Computed values

Calculations on Bi12In19RhO48 in R-3, rhombohedral with r²SCANh yield a net moment per formula unit of 0.00 μB.

Calculations on HfPt2In3 in R3m, rhombohedral with r2SCAN meta-GGA yield a net moment per formula unit of 0.00 μB.

With r2SCAN meta-GGA, we obtain for potarite (PdHg) in P4/mmm, tetragonal a net moment per formula unit of 0.00 μB.

With PBEsol+U, we obtain for Mn2BiCl in P3m1, trigonal a net moment per formula unit of 0.00 μB.

Calculations on Sc2Ti2CdSb in I4mm, tetragonal with r2SCAN meta-GGA (remark: another spin order may be lower) yield a net moment per formula unit of 3.66 μB.

Calculations on RbNa2Al4Hf6N13 in P-3m1 with r²SCAN+rVV10 yield a net moment per formula unit of 0.00 μB.

With GGA-PBE, we obtain for VMoC2 in R-3m, rhombohedral a net moment per formula unit of 0.00 μB.

With GGA-PBE, we obtain for LaYAsTe in P21/m, monoclinic a net moment per formula unit of 0.00 μB.

With r2SCAN meta-GGA, we obtain for CsBeAsO4 in Pna21, orthorhombic a net moment per formula unit of 0.00 μB.

Calculations on LiBaP in P-6m2, hexagonal with r²SCAN+rVV10 yield a net moment per formula unit of 0.00 μB.

With r²SCANh, we obtain for NiIn14Ge6S28 in P-1 (remark: the magnetic order is undecided) a net moment per formula unit of 2.00 μB.

Calculations on SrGaSi in P-6m2, hexagonal with r2SCAN meta-GGA yield a net moment per formula unit of 0.00 μB.

Calculations on ScZr2N3 in P-3m1, trigonal with r2SCAN meta-GGA yield a net moment per formula unit of 0.00 μB.

With GGA-PBEsol, we obtain for Zr3VRu4 in Im-3m (remark: another spin order may be lower) a net moment per formula unit of 0.59 μB.

Calculations on MgPtO3 in C2/m, monoclinic with r2SCAN meta-GGA yield a net moment per formula unit of 0.00 μB.

Calculations on CaMn6SiO12 in I41/acd with r²SCAN+U yield a net moment per formula unit of 24.0 μB.